Calculated properties

Within r2SCAN, Y₂Mg₃Zn₃ in R3m (remark: metallic, and in good metals electrons carry most of the heat) is found to have a Pugh's ratio B/G of 1.56, a longitudinal sound velocity of 4.88 km/s, a transverse sound velocity of 2.87 km/s, an average sound velocity of 3.18 km/s, a Θ_D of 345 K and a κ_L,min of 0.78 W m-1 K-1.